1. cubic Ba₂CdIrO₆ (#225): r2SCAN absolute local spin moment on Ir including SOC 1.09 Bohr magnetons, absolute local spin moment on O including SOC 0.17 Bohr magnetons
2. orthorhombic Cr₂RhIr (#25): r2SCAN absolute local spin moment on Cr including SOC 2.55 Bohr magnetons
3. In2GaNpBr6 (R3): r²SCAN+rVV10 absolute local spin moment on Np including SOC 3.62 Bohr magnetons, net μ_spin (SOC) 3.88 μB per formula unit
4. monoclinic Ca₂AgNpO₆ (#12): r2SCAN absolute local spin moment on Ag including SOC 0.37 Bohr magnetons, absolute local spin moment on Np including SOC 0.88 Bohr magnetons
5. triclinic CaLaFeSbO₆ (#1): r²SCAN+U absolute local spin moment on Fe including SOC 3.43 Bohr magnetons
6. FePd4Au3 (P4/mmm): r2SCAN absolute local spin moment on Fe including SOC 3.44 Bohr magnetons, net μ_spin (SOC) 4.03 μB per formula unit
7. Li2OsO4 (P-1): r2SCAN absolute local spin moment on Os including SOC 0.65 Bohr magnetons
8. triclinic Li₂SrPaBr₈ (#2): r²SCAN+rVV10 absolute local spin moment on Pa including SOC 0.89 Bohr magnetons, net μ_spin (SOC) 0.94 μB per formula unit
9. monoclinic Rb₂MgU₂Te₆ (#12): r²SCAN+rVV10 absolute local spin moment on U including SOC 2.06 Bohr magnetons
10. orthorhombic Rb₂BaPuO₅ (#71): r²SCAN+U absolute local spin moment on Pu including SOC 1.89 Bohr magnetons
11. monoclinic TlMnVCl₆ (#5): r²SCAN+U+rVV10 absolute local spin moment on Mn including SOC 4.48 Bohr magnetons, absolute local spin moment on V including SOC 1.77 Bohr magnetons, net μ_spin (SOC) 7.00 μB per formula unit
12. monoclinic Pu₂(SO₄)₃ (#15): r²SCAN+U absolute local spin moment on Pu including SOC 4.28 Bohr magnetons, net μ_spin (SOC) 9.71 μB per formula unit
13. tetragonal Cs₂MnICl₆ (#139): r²SCAN+U+rVV10 absolute local spin moment on Mn including SOC 3.84 Bohr magnetons
14. CaMgNp2O8 (Cmmm): r²SCAN+U absolute local spin moment on Np including SOC 0.87 Bohr magnetons
15. tetragonal YTaFe (#129): r2SCAN absolute local spin moment on Fe including SOC 1.46 Bohr magnetons
16. NaTl3Mn2Cl9 (P-3m1): r²SCAN+U+rVV10 absolute local spin moment on Mn including SOC 4.15 Bohr magnetons, net μ_spin (SOC) 9.00 μB per formula unit
17. hexagonal Zr₆CrSb₂ (#189): r2SCAN absolute local spin moment on Cr including SOC 2.63 Bohr magnetons
18. cubic TaFe₄Co (#216): r2SCAN absolute local spin moment on Ta including SOC 0.64 Bohr magnetons, absolute local spin moment on Fe including SOC 2.44 Bohr magnetons, absolute local spin moment on Co including SOC 1.95 Bohr magnetons, net μ_spin (SOC) 10.26 μB per formula unit
19. Ca2Ir2O7 (Fd-3m): r2SCAN absolute local spin moment on Ir including SOC 0.00 Bohr magnetons, net μ_spin (SOC) 0.00 μB per formula unit
20. monoclinic Ba₂NpO₂(PO₄)₂ (#12): r2SCAN absolute local spin moment on Np including SOC 0.75 Bohr magnetons, net μ_spin (SOC) 0.94 μB per formula unit
21. monoclinic KSr₂NpBr₈ (#10): r²SCAN+U absolute local spin moment on Np including SOC 3.65 Bohr magnetons, net μ_spin (SOC) 3.89 μB per formula unit
22. monoclinic AcAg₂F₆ (#12): r2SCAN absolute local spin moment on Ag including SOC 0.31 Bohr magnetons, net μ_spin (SOC) 0.99 μB per formula unit
23. tetragonal Sr₂CuTeO₆ (#87): r2SCAN absolute local spin moment on Cu including SOC 0.67 Bohr magnetons
24. Np2OCl8 (Immm): r²SCAN+rVV10 absolute local spin moment on Np including SOC 1.73 Bohr magnetons